First-principles data

NiTe2–1L SnSe2 interface
functional: r2SCAN+rVV10
unrelaxed work of separation: 0.362 J/m²
spacing: 3.01 Å
work function of the contact: 4.63 eV
change of vacuum level on adding the sheet: 0.556 eV

Td-WTe2–1L SnSe interface
functional: r2SCAN+rVV10
unrelaxed work of separation: 0.365 J/m²
spacing: 3.13 Å
work function of the contact: 4.71 eV
change of vacuum level on adding the sheet: -0.0628 eV

WSi2(110)–1L WSi2N4 interface
functional: r2SCAN+rVV10
unrelaxed work of separation: 0.391 J/m²
spacing: 3.514 Å
work function of the contact: 4.336 eV
change of vacuum level on adding the sheet: -0.457 eV

NbS2–1L BiOBr interface
functional: r2SCAN+rVV10
unrelaxed work of separation: 0.231 J/m²
spacing: 3.322 Å
work function of the contact: 6.280 eV
change of vacuum level on adding the sheet: -0.128 eV

monolayer phosphorene on Cd(0001)
functional: r2SCAN+rVV10
unrelaxed work of separation: 0.549 J/m²
spacing: 3.17 Å
work function of the contact: 3.91 eV
change of vacuum level on adding the sheet: 0.450 eV

Fe(110)–1L MoTe2 interface
functional: r2SCAN+rVV10
unrelaxed work of separation: 1.464 J/m²
spacing: 2.461 Å
work function of the contact: 5.003 eV
change of vacuum level on adding the sheet: -0.670 eV

monolayer α-In2Se3 (tetrahedral In down) on Bi(01-12)
functional: r2SCAN+rVV10
unrelaxed work of separation: 0.285 J/m²
spacing: 3.486 Å
work function of the contact: 4.128 eV
change of vacuum level on adding the sheet: 1.464 eV

monolayer PtTe2 on Ru(0001)
functional: r2SCAN+rVV10
unrelaxed work of separation: 1.90 J/m²
spacing: 2.44 Å
work function of the contact: 5.24 eV
change of vacuum level on adding the sheet: -0.510 eV

Al(110)–1L MoSSe (Se side down) interface
functional: r2SCAN+rVV10
unrelaxed work of separation: 0.597 J/m²
spacing: 2.63 Å
work function of the contact: 4.10 eV

Cu3Au(111)–1L WSe2 interface
functional: r2SCAN+rVV10
unrelaxed work of separation: 0.592 J/m²
spacing: 2.84 Å
work function of the contact: 5.21 eV
change of vacuum level on adding the sheet: -0.980 eV

Td-WTe2–1L ZrSe2 interface
functional: r2SCAN+rVV10
unrelaxed work of separation: 0.262 J/m²
spacing: 3.39 Å
work function of the contact: 4.51 eV
change of vacuum level on adding the sheet: 0.666 eV

monolayer WSe2 on Ru(0001)
functional: r2SCAN+rVV10
unrelaxed work of separation: 1.29 J/m²
spacing: 2.45 Å
work function of the contact: 5.08 eV
change of vacuum level on adding the sheet: -0.785 eV

Cr(100)–1L α-In2Se3 (tetrahedral In down) interface
functional: r2SCAN+rVV10
remark: the sheet didn't stay whole
unrelaxed work of separation: 5.495 J/m²
spacing: 1.603 Å
work function of the contact: 4.171 eV
change of vacuum level on adding the sheet: 1.024 eV

Sb(0001)–1L HfS2 interface
functional: r2SCAN+rVV10
unrelaxed work of separation: 0.247 J/m²
spacing: 3.309 Å
work function of the contact: 4.425 eV
change of vacuum level on adding the sheet: 0.676 eV

Mo(111)–1L WSi2N4 interface
functional: r2SCAN+rVV10
unrelaxed work of separation: 0.470 J/m²
spacing: 2.824 Å
work function of the contact: 4.098 eV
change of vacuum level on adding the sheet: -0.995 eV

NbC(100)–1L BiOBr interface
functional: r2SCAN+rVV10
unrelaxed work of separation: 0.462 J/m²
spacing: 3.19 Å
work function of the contact: 3.65 eV
change of vacuum level on adding the sheet: 0.637 eV

monolayer PtTe2 on TaSe2
functional: r2SCAN+rVV10
unrelaxed work of separation: 0.330 J/m²
spacing: 3.36 Å
work function of the contact: 5.636 eV
change of vacuum level on adding the sheet: -0.731 eV

Sc(0001)–1L WSe2 interface
functional: r2SCAN+rVV10
unrelaxed work of separation: 2.003 J/m²
spacing: 1.998 Å
work function of the contact: 3.693 eV
change of vacuum level on adding the sheet: 0.316 eV

HfSiS–1L α-In2Se3 (octahedral In down) interface
functional: r2SCAN+rVV10
unrelaxed work of separation: 0.328 J/m²
spacing: 3.05 Å
work function of the contact: 4.71 eV
change of vacuum level on adding the sheet: -0.793 eV